DFT results

Formula	Symmetry	Theory	Volume of the unit cell [Å³]	Number of atoms in the cell
tetragonal Al6WTi	P4/mmm, #123	PET-OMAD-S (machine-learned potential)	120.9	8